DFT results

YLi5O4 [C2/m, monoclinic]
functional: r2SCANh
volume of the unit cell: 192.6 Å³
number of formula units Z: 2

Mg5Ag4Na6Si5O20 [Pc, monoclinic]
functional: r2SCAN+rVV10
unit cell volume: 1006 Å³
number of atoms in the cell: 80
volume per atom: 12.58 Å³

ZrHfCo4Si2Ge2 [Amm2, orthorhombic]
functional: WC
cell volume V: 274.8 Å³
number of formula units Z: 2

Mg2SeS [I-42d, tetragonal]
functional: r²SCAN
unit-cell volume: 389.0 Å³
number of formula units Z: 4

AlTa4Ge [I422, tetragonal]
functional: PET-MAD-S 1.6 (machine-learned potential)
unit cell volume: 201.5 Å³
number of formula units Z: 2

ThPdSn [P63mc]
functional: r²SCAN
cell volume V: 146.9 Å³
number of atoms in the cell: 6
volume per atom: 24.49 Å³

Sb2AsPF [C2/m, monoclinic]
functional: PBE+D3(BJ)
unit cell volume (Z = 4): 434.0 Å³

CdHgSe2 [P4/mmm]
functional: GGA-PBEsol
volume of the conventional unit cell: 90.64 Å³
number of atoms in the cell: 4

UAgTlTe3 [Cmcm, orthorhombic]
functional: r2SCAN+rVV10
cell volume V: 757.7 Å³
number of formula units Z: 4
volume per atom: 31.57 Å³

Zn2TeSe [P-4m2, tetragonal]
functional: r2SCAN+rVV10
unit cell volume (4 atoms): 100.8 Å³

NdRbTe2 [R-3m, rhombohedral]
functional: r2SCAN+rVV10
unit-cell volume (hexagonal axes, 12 atoms): 468.8 Å³

NiMn2OsO6 [P1]
functional: r2SCAN+U
conventional cell volume: 105.8 Å³
number of atoms in the cell: 10

BiScMg2O6 [P4/mmm, tetragonal]
functional: GGA-PBE
volume of the unit cell (Z = 1): 137.2 Å³
volume per atom: 13.72 Å³

Bi4Sb2S3 [P-3m1, trigonal]
functional: HSE06+D3
cell volume: 256.5 Å³
number of atoms in the cell: 9

Pb3SrO4 [Pm, monoclinic]
functional: rVV10
unit cell volume (8 atoms): 149.5 Å³

MgPdS2O8 [P21/c, monoclinic]
functional: r²SCAN
unit cell volume: 278.4 Å³
number of atoms in the cell: 24